formula; symmetry; method; energy above the convex hull [meV atom⁻¹]; density of states at the Fermi energy [per eV per atom]; Sommerfeld constant without mass enhancement [mJ/(mol K²)]; calculated density [g/cc]
orthorhombic GaPd2Dy; Pnma, no. 62; r2SCAN; 0.0; 0.54; 5.08; 10.23